Within DFT-HSE06, BaLaBi$_{2}$S$_{6}$ (P2$_{1}$/c) is found to have a calculated E$_{gap}$ of 1.3 eV.
CsAuSe$_{2}$S (C2/c) was studied in r2SCAN+rVV10 shifted to the HSE06 gap, where its calculated absorption edge offset above E$_{g}$ equals 0.27 eV, its threshold energy for direct absorption of 10 per micrometer equals 2.64 eV, its absorption coefficient at 589 nm from direct transitions equals 0.00 per μm and its ideal PCE at 0.5 μm absorber thickness (direct transitions only) equals 13.3 %.